DFT results

1. rhombohedral LaAlO3, V_O-Hf_Al complex: r2SCAN lowest energy found relative to the nearest pair (charge +3, 4.14 Å apart) -0.90 eV, lowest energy found relative to the nearest pair (charge +3, 4.34 Å apart) -0.92 eV, lowest energy found relative to the nearest pair (charge +3, 4.35 Å apart) -0.90 eV
2. wurtzite ZnO, S_O-Al_Zn complex: r2SCAN lowest energy found relative to the nearest pair (charge +1, 3.23 Å apart) -0.40 eV, lowest energy found relative to the nearest pair (charge +1, 3.79 Å apart) -0.53 eV, lowest energy found relative to the nearest pair (charge +1, 4.57 Å apart) -0.57 eV
3. anatase TiO2 (I41/amd), F on O's site next to a vacancy of Ti: r2SCAN lowest energy found relative to the nearest pair (charge -3, 3.87 Å apart) 0.49 eV, lowest energy found relative to the nearest pair (charge -3, 4.24 Å apart) 0.59 eV, lowest energy found relative to the nearest pair (charge -3, 4.27 Å apart) 0.29 eV
4. diamond-cubic Ge, Sn_Ge-In_Ge complex: r2SCAN lowest energy found relative to the nearest pair (charge -1, 4.01 Å apart) -0.16 eV, lowest energy found relative to the nearest pair (charge -1, 4.71 Å apart) -0.20 eV, lowest energy found relative to the nearest pair (charge -1, 5.68 Å apart) -0.18 eV
5. rock salt MgO, Sc_Mg-Sc_Mg complex: r2SCAN lowest energy found relative to the nearest pair (charge +2, 4.21 Å apart) -0.10 eV
6. zinc blende Si0.5Ge0.5, Ga_Si-Ga_Si complex, ordered alloy phase: r2SCAN lowest energy found relative to the nearest pair (charge -2, 5.55 Å apart) -0.11 eV
7. monoclinic HfO2 (P21/c), Mg on Hf's site next to N on O's site: r2SCAN lowest energy found relative to the nearest pair (charge -3, 3.84 Å apart) -0.41 eV, lowest energy found relative to the nearest pair (charge -3, 4.02 Å apart) -0.34 eV, lowest energy found relative to the nearest pair (charge -3, 4.24 Å apart) -0.41 eV, lowest energy found relative to the nearest pair (charge -3, 4.36 Å apart) -0.44 eV, lowest energy found relative to the nearest pair (charge -3, 4.45 Å apart) -0.38 eV, lowest energy found relative to the nearest pair (charge -3, 4.49 Å apart) -0.31 eV
8. zinc blende InP, Si_In-Si_In complex: r2SCAN lowest energy found relative to the nearest pair (charge +2, 5.91 Å apart) -0.24 eV
9. 4H-SiC (No. 186), S_C-As_Si complex: r2SCAN lowest energy found relative to the nearest pair (charge +3, 3.61 Å apart) -0.73 eV, lowest energy found relative to the nearest pair (charge +3, 3.62 Å apart) -0.73 eV
10. tetragonal SnO, K_Sn-K_Sn complex: r2SCAN lowest energy found relative to the nearest pair (charge -2, 4.94 Å apart) -0.04 eV
11. diamond cubic Si, P_Si-In_Si complex: r2SCAN lowest energy found relative to the nearest pair (charge 0, 3.85 Å apart) 0.53 eV, lowest energy found relative to the nearest pair (charge 0, 4.52 Å apart) 0.63 eV, lowest energy found relative to the nearest pair (charge 0, 5.45 Å apart) 0.65 eV
12. wurtzite GaN, Mg_Ga-Li_Ga complex: r2SCAN lowest energy found relative to the nearest pair (charge -3, 4.5 Å apart) -0.40 eV